Calculated properties

- triclinic Bi₄Ta₂O₁₁ (P1̄, #2): PBEsol cell volume 488.2 Å³, number of atoms in the cell 34, volume per atom 14.36 Å³
- HfZrSn2Se8 (C2): PET-OMat-S+D3(BJ) (machine-learned potential) conventional cell volume 715.2 Å³, number of formula units Z 2, volume per atom 29.80 Å³
- orthorhombic TiPdP (Pnma, #62): r2SCAN unit-cell volume (12 atoms) 172.4 Å³
- rhombohedral AuPd₄ (R3̄m, #166): EAM (force field) unit-cell volume (hexagonal axes, 15 atoms) 227.7 Å³
- tetragonal ZrNi₄As₂ (P4₂/mnm, #136): r2SCAN unit cell volume (14 atoms) 184.1 Å³
- kagome-staircase Mn₃V₂O₈: r²SCAN+U unit cell volume (52 atoms) 618.8 Å³, volume per atom 11.90 Å³
- PbCdSe2 (P3m1): HSE06 unit cell volume 404.6 Å³, number of atoms in the cell 12
- tetragonal RbNaMg₂P₂ (P4mm, #99): r2SCAN unit cell volume 150.8 Å³, number of atoms in the cell 6